Computed values

According to N12-SX, the (010) facet of Sn2CaK2S4 (C2/m) (4.0 Å slab) has a calculated min. direct gap of 2.231 eV.
According to DFT-r2SCAN, K4Pa3NbO12 (Im-3m) has a formation energy from the elements of -3.2 eV/atom.
According to DFT-r2SCAN, Zn4Co2Y (I4/mmm) has an average QTAIM atomic volume of Y of 14.6 Å^3, an average QTAIM atomic volume of Co of 14.0 Å^3 and an average QTAIM atomic volume of Zn of 15.0 Å^3.
According to DFT-r2SCAN, ZrCoRbS3 (P2_1/m) has a Co–S nearest-neighbor distance of 2.28 Å, a Zr–S nearest-neighbor distance of 2.53 Å and a Rb–S nearest-neighbor distance of 3.29 Å.
According to rVV10, BiIn2SbS2 (Cm) (remark: without LO-TO splitting) has a maximum zone-center phonon frequency (no LO-TO splitting) of 247 cm^-1.
At the HSE06 + spin-orbit coupling level, valence-band holes in AlScO3 (R-3) shows a S at carrier concentration 1e+18 cm⁻³ and T = 900 K of 909 uV/K, a S at carrier concentration 1e+19 cm⁻³ and T = 900 K of 710 uV/K, a S at carrier concentration 1e+20 cm⁻³ and T = 900 K of 512 uV/K and a S at carrier concentration 1e+21 cm⁻³ and T = 900 K of 314 uV/K.
According to DFT-r2SCAN, the 119Sn Mössbauer spectrum of Sn2Au (R-3m) has an isomer shift at Sn nuclei (CaSnO3 or SnO2 standard) of 2.62 mm/s, an electric quadrupole splitting at the tin nucleus of 0.63 mm/s, an EFG Vzz (Sn) of -7.65 ×10²¹ V/m² and a tin electric field gradient (EFG) asymmetry parameter of 0.00.
According to DFT-r2SCAN, Ga6Fe6Mn (Immm) has a shortest Fe–Fe distance of 2.47 Å, a Fe–Ga nearest-neighbor distance of 2.52 Å and a Mn–Ga nearest-neighbor distance of 2.60 Å.